Calculated properties

Calculations on the (110) surface of BaCu<sub>2</sub>Ga<sub>3</sub> (space group Cmcm) with r²SCAN (remark: on the Ba side of (110), N next to Ba, H to Ba and Cu) yield a NH<sub>3</sub> dissociation barrier relative to the adsorbed molecule at the r2SCAN level of 1.00 eV, a NH<sub>3</sub> dissociation barrier starting from the gas-phase molecule at the r2SCAN level of 0.35 eV and a transition-state (TS) energy for NH<sub>3</sub> splitting at the r2SCAN level of 0.349 eV.